Simulation summary

[DFT-r2SCAN] NaNbS2 in P63/mmc: cell volume = 143.0 Å³, number of atoms in the cell = 8
[PBEsol+D3(BJ)] Cs3F4Tl in R3m: cell volume (hexagonal axes) = 588.6 Å³, number of atoms in the cell = 24
[DFT-r2SCAN] AuBiO2 in P63/mmc: cell volume (Z = 2) = 141.8 Å³
[DFT (LDA)] C2I6SiY6 in C2/m: cell volume = 810.9 Å³, number of formula units Z = 2, volume per atom = 27.03 Å³
[DFT-PBE] Mo2Ru in Fm-3m: cell volume (Z = 4) = 213.3 Å³
[DFT-r2SCAN] Er2Na3PmS6 in C2/m: cell volume (Z = 2) = 546.5 Å³
[DFT-HSE06] sodium indate in R-3m: cell volume (hexagonal axes, 12 atoms) = 149.4 Å³, volume per atom = 12.45 Å³
[DFT-PBEsol] Co4FeGa8Ru in P4/mmm: cell volume (14 atoms) = 186.3 Å³